* Ba4F2O3 (#12), conduction electrons: r2SCAN+SOC Seebeck coefficient at 300 K (doping 1e+18 per cm³) -516 μV/K, Seebeck coefficient at 300 K (doping 1e+19 per cm³) -322 μV/K, Seebeck coefficient at 300 K (doping 1e+20 per cm³) -150 μV/K, Seebeck coefficient at 300 K (doping 1e+21 per cm³) -27 μV/K